Computed values

According to r2SCAN + SOC, electron carriers in LaBiO2Te [I4mm, No. 107] (remark: The undoped crystal's own electrons and holes change the coefficient by 10 μV/K or more up to 10¹⁹ per cm³ at 900 K, and the second set's often at heavier doping and lower temperature too. Those values hang on the gap, and on giving electrons and holes the same relaxation time. r2SCAN usually makes a gap too narrow. HSE06 gives these bands a gap of 1.01 eV) has a maximum PF/τ at room temperature of 10 ×10¹⁰ W/(m K² s), a maximum PF/τ at 600 K of 24 ×10¹⁰ W/(m K² s) and a maximum PF/τ at 900 K of 35 ×10¹⁰ W/(m K² s).
At the HSE06 + SOC level, electron carriers in YAgSi [P-62m, No. 189] shows a maximum PF/τ at room temperature of 3.7 ×10¹⁰ W/(m K² s), a maximum PF/τ at 600 K of 8.3 ×10¹⁰ W/(m K² s) and a maximum PF/τ at 900 K of 11 ×10¹⁰ W/(m K² s).
At the r2SCAN + SOC level, electron carriers in C6H10CdCl4N2 [P2_1/c, No. 14] shows a maximum PF/τ at room temperature of 4.8 ×10¹⁰ W/(m K² s), a maximum PF/τ at 600 K of 7.8 ×10¹⁰ W/(m K² s) and a maximum PF/τ at 900 K of 8.6 ×10¹⁰ W/(m K² s).
At the HSE06 + SOC level, positive charge carriers (holes) in BaSrAuP [F-43m, No. 216] shows a maximum S²σ/τ at room temperature for abs(S) ≥ 100 μV/K of 21 ×10¹⁰ W/(m K² s).
At the r2SCAN + SOC level, electron carriers in Cs2Pd3Se4 [Fmmm, No. 69] (remark: The undoped crystal's own electrons and holes change the coefficient by 10 μV/K or more up to 10¹⁸ per cm³ at 900 K, and the second set's often at heavier doping and lower temperature too. Those values hang on the gap, and on giving electrons and holes the same relaxation time. r2SCAN usually makes a gap too narrow. HSE06 gives these bands a gap of 1.80 eV) shows a maximum PF/τ at room temperature of 23 ×10¹⁰ W/(m K² s), a maximum PF/τ at 600 K of 38 ×10¹⁰ W/(m K² s) and a maximum PF/τ at 900 K of 41 ×10¹⁰ W/(m K² s).
At the r2SCAN + SOC level, electrons in Ca3As2P [P-62m] (remark: The undoped crystal's own electrons and holes change the coefficient by 10 μV/K or more up to 10¹⁹ per cm³ at 300 K, up to 10¹⁹ at 600 K and up to 10²⁰ at 900 K, and the second set's often at heavier doping and lower temperature too. Those values hang on the gap, and on giving electrons and holes the same relaxation time. r2SCAN usually makes a gap too narrow. HSE06 gives these bands a gap of 0.37 eV) shows a maximum S²σ/τ at room temperature for abs(S) ≥ 100 μV/K of 20 ×10¹⁰ W/(m K² s).
According to r2SCAN + SOC, electrons in 2H-MoSeS [P63mc] (remark: The undoped crystal's own electrons and holes change the coefficient by 10 μV/K or more up to 10¹⁸ per cm³ at 900 K, and the second set's often at heavier doping and lower temperature too. Those values hang on the gap, and on giving electrons and holes the same relaxation time. r2SCAN usually makes a gap too narrow. HSE06 gives these bands a gap of 1.35 eV) has a maximum S²σ/τ at room temperature for abs(S) ≥ 100 μV/K of 29 ×10¹⁰ W/(m K² s).
At the r2SCAN + SOC level, positive charge carriers (holes) in Ca2Bi2O2Se3 [C2/m, No. 12] (remark: The undoped crystal's own electrons and holes change the coefficient by 10 μV/K or more up to 10¹⁸ per cm³ at 900 K, and the second set's often at heavier doping and lower temperature too. Those values hang on the gap, and on giving electrons and holes the same relaxation time. r2SCAN usually makes a gap too narrow. HSE06 gives these bands a gap of 0.97 eV) shows a maximum PF/τ at room temperature of 6.8 ×10¹⁰ W/(m K² s), a maximum PF/τ at 600 K of 22 ×10¹⁰ W/(m K² s) and a maximum PF/τ at 900 K of 40 ×10¹⁰ W/(m K² s).
According to r2SCAN + SOC, electron carriers in Yb4Mg4Fe3H22 [P-43m, No. 215] (remark: The undoped crystal's own electrons and holes change the coefficient by 10 μV/K or more up to 10²¹ per cm³ at 300 K, up to 10²¹ at 600 K and up to 10²¹ at 900 K, and the second set's often at heavier doping and lower temperature too. Those values hang on the gap, and on giving electrons and holes the same relaxation time. r2SCAN can close a real gap. HSE06 gives these bands a gap of 1.35 eV) has a maximum PF/τ at room temperature of 16 ×10¹⁰ W/(m K² s), a maximum PF/τ at 600 K of 42 ×10¹⁰ W/(m K² s) and a maximum PF/τ at 900 K of 64 ×10¹⁰ W/(m K² s).
According to r2SCAN + SOC, electrons in SnO [Pbcm] has a maximum PF/τ at room temperature of 14 ×10¹⁰ W/(m K² s), a maximum PF/τ at 600 K of 44 ×10¹⁰ W/(m K² s) and a maximum PF/τ at 900 K of 76 ×10¹⁰ W/(m K² s).
At the HSE06 + SOC level, holes in Ba2ZnBiP [P21/m] shows a maximum S²σ/τ at room temperature for abs(S) ≥ 100 μV/K of 3.4 ×10¹⁰ W/(m K² s).
According to r2SCAN + SOC, holes in TlTbSe2 [R-3m] has a maximum PF/τ at room temperature of 2.3 ×10¹⁰ W/(m K² s), a maximum PF/τ at 600 K of 6.5 ×10¹⁰ W/(m K² s) and a maximum PF/τ at 900 K of 12 ×10¹⁰ W/(m K² s).
According to HSE06 + SOC, positive charge carriers (holes) in Ag2Ga2SeS3 [C2, No. 5] has a maximum PF/τ at room temperature of 14 ×10¹⁰ W/(m K² s), a maximum PF/τ at 600 K of 33 ×10¹⁰ W/(m K² s) and a maximum PF/τ at 900 K of 44 ×10¹⁰ W/(m K² s).
According to HSE06 + SOC, positive charge carriers (holes) in LaInTeO6 [P-31c, No. 163] (remark: The holes are so heavy that they may hop rather than move in bands, which the calculation assumes) has a maximum PF/τ at room temperature of 17 ×10¹⁰ W/(m K² s), a maximum PF/τ at 600 K of 19 ×10¹⁰ W/(m K² s) and a maximum PF/τ at 900 K of 19 ×10¹⁰ W/(m K² s).
At the r2SCAN + SOC level, positive charge carriers (holes) in Ag2Mg2TeO6 [C2/m, No. 12] shows a maximum PF/τ at room temperature of 7.8 ×10¹⁰ W/(m K² s), a maximum PF/τ at 600 K of 18 ×10¹⁰ W/(m K² s) and a maximum PF/τ at 900 K of 27 ×10¹⁰ W/(m K² s).
According to HSE06 + SOC, electron carriers in BaSr2MgSi2O8 [P-3m1, No. 164] has a maximum PF/τ at room temperature of 2.7 ×10¹⁰ W/(m K² s), a maximum PF/τ at 600 K of 7.4 ×10¹⁰ W/(m K² s) and a maximum PF/τ at 900 K of 15 ×10¹⁰ W/(m K² s).